compound, symmetry, functional, remark, highest phonon wavenumber at q = 0 (without LO–TO splitting) [cm-1]
TiC2 (titanium carbide), "P6/mmm, hexagonal", GGA-PBEsol, without LO-TO splitting, 1136